{"formula": "LaMn2F7", "sg": "I4/mmm", "xc": "r2SCAN", "cell volume [Å³]": 236.2, "number of formula units Z": 2, "volume per atom [Å³]": 11.81}
{"formula": "CoPtCu6", "sg": "#187", "xc": "r²SCAN+rVV10", "cell volume (Z = 1) [Å³]": 95.38}
{"formula": "SiSeS", "sg": "#24", "xc": "PBE", "cell volume (12 atoms) [Å³]": 303.5}
{"formula": "K2BaIrO5", "sg": "#71", "xc": "r²SCAN-L", "cell volume (18 atoms) [Å³]": 286.5, "volume per atom [Å³]": 15.92}